First-principles data

At the r2SCAN+rVV10 level, Ni2Cu3 [#12] shows a density of states within about 0.2 eV of the Fermi level of 0.729 states/eV per atom.

According to r2SCAN+rVV10, YbCmTe3 [#63] has a states at the Fermi level per eV per atom of its element (Yb 5d) of 0.091, a states at the Fermi level per eV per atom of its element (Yb 4f) of 2.87, a states at the Fermi level per eV per atom of its element (Cm 6d) of 0.073, a states at the Fermi level per eV per atom of its element (Cm 5f) of 0.056, a states at the Fermi level per eV per atom of its element (Te 5s) of 0.006 and a states at the Fermi level per eV per atom of its element (Te 5p) of 0.41.

At the r²SCAN level, Sr2Sn3 [#71] shows a field gradient Vzz (Sr) of -1.62 ×10²¹ V/m², a field gradient's asymmetry (Sr) of 0.89, a quadrupole coupling size (Sr) of 12.0 MHz and a highest NQR line (Sr) of 1.86 MHz.

According to r²SCAN, GaAlF6 [R-3] (at 300 K) has a median free path (heat carriers) of 24 nm, a median speed (heat carriers) of 3.4 km/s and a median lifetime (heat carriers) of 6.3 ps.

At the r²SCAN level, LaSbO4 [P21/c] (at 300 K) shows a lattice thermal conductivity within one 100 nm grain (a) of 2.2 W/(m K), a lattice thermal conductivity within one 100 nm grain (b) of 2.2 W/(m K) and a lattice thermal conductivity within one 100 nm grain (c) of 1.8 W/(m K).

According to r²SCAN, VMnRuGa [#216] has an elastic constant (C11) of 215 GPa, an elastic constant (C12) of 141 GPa and an elastic constant (C44) of 124 GPa.

At the r2SCAN+U+rVV10 level, Rb3LiCo2Br8 [#164] shows an electron mass (along c) of 13 m_e.

At the r²SCAN level, ScZrZn4 [#71] shows a plasma frequency of 4.32 eV, a rms Fermi velocity of 4.35 ×10⁵ m/s, a resistivity times mean free path of 11.9 ×10⁻¹⁶ Ω m², a lowest plasma frequency of 3.94 eV, a highest plasma frequency of 4.91 eV and a resistivity times mean free path along best axis of 8.61 ×10⁻¹⁶ Ω m².

According to HSE06, a hydrogen-on-oxygen substitution (HO) in amorphous ZrO2 (site-averaged, E_F at the VBM, chemical potentials referenced to molecular H2 and O2) (remark: this method failed its lab check; a learned potential made the glass; the carrier often lies away from the defect) has a formation energy (charge -1) of 9.88 eV.

At the r²SCAN level, a Si2Se(311) slab [#40] shows a surface energy of 0.78 J/m².

According to r²SCAN, Ta5Fe3 [P63/mcm] has a net spin moment (with spin-orbit coupling) of 0.07 μB per formula unit.

At the r²SCAN level, Na4Cr3VSe8 [#166] shows an effective density of valence states at 300 K of 1.4e+20 per cm³, a distance to the next valence band of its spin of 0.01 eV and a distance to the valence top of the other spin of 0.18 eV.

According to RPA@r2SCAN, SiTe [#225] has an energy relative to the Cmc21 structure of 299.6 meV/atom.

At the r²SCAN level, La2RhSn8 [#123] shows a field gradient Vzz (La) of 1.34 ×10²¹ V/m², a field gradient's asymmetry (La) of 0.00, a quadrupole coupling size (La) of 6.67 MHz, a highest NQR line (La) of 1.43 MHz, a field gradient Vzz (Rh) of 0.88 ×10²¹ V/m² and a field gradient's asymmetry (Rh) of 0.00.

According to r²SCAN, La2CuTe [#166] has a volume of 31.4 Å³ per atom.

At the r²SCAN level, Sc5Ru2 [C2/c] shows a plasma frequency of 1.81 eV, a rms Fermi velocity of 1.76 ×10⁵ m/s, a resistivity times mean free path of 29.2 ×10⁻¹⁶ Ω m², a lowest plasma frequency of 1.46 eV, a highest plasma frequency of 2.05 eV and a resistivity times mean free path along best axis of 23.4 ×10⁻¹⁶ Ω m².

According to r²SCAN, a Co2Ir3(0001) slab [#166] (Ir-terminated, with Co, Ir and Co beneath) has a moment within spheres of topmost atoms (Co) of 2.14 μB.

At the r²SCAN level, CeMnAsO [#129] (calculated at 600 K) shows a cubic forces at classical thermal displacements percent of harmonic of 25, a four phonon percent of heat carrying phonons scattering of 13 and a tunnelling percent of conductivity of 3.

At the r²SCAN level, TaRuB [#51] shows a colour CIELAB (L*) of 79, a colour CIELAB (a*) of 0.00, a colour CIELAB (b*) of 0.00 and a colour CIELAB (C*) of 0.00.

At the r²SCAN level, BaLa4Mg5 [P4/mmm] shows an electrons per atom (filled shells, Ba 5p) of 6.0, a band centre from the Fermi level (filled shells, Ba 5p) of -14.19 eV, an electrons per atom (filled shells, La 5d) of 2.8, a band centre from the Fermi level (filled shells, La 5d) of -1.07 eV, an electrons per atom (filled shells, La 4f) of 0.1 and a band centre from the Fermi level (filled shells, La 4f) of -0.58 eV.

According to r²SCAN, orthorhombic CuTa2O6 [Pmmm] has a highest phonon frequency of 937 cm-1, a mean phonon frequency of 361 cm-1, a Debye temperature of the mean phonon frequency of 692 K, a widest phonon gap of 78 cm-1, a zero point energy of 67.1 meV/atom and an isochoric specific heat at 298 K of 0.328 J/(g K).

At the r²SCAN level, Cs4Pd2Te3Se [Cmc21] (Cm order with 50% unlike pairs) shows an energy of formation of -0.99 eV per atom.

At the r²SCAN level, FeB-type MnB [#62] (+2% isotropic strain within the (100) plane) shows a lowest optical phonon at the zone centre (negative if imaginary) of 242.6 cm⁻¹.

According to r²SCAN, Mn6Ga5 [P63/mmc] has a log moment slope with log volume of 0.78 and a hydrostatic bulk modulus of 83.0 GPa.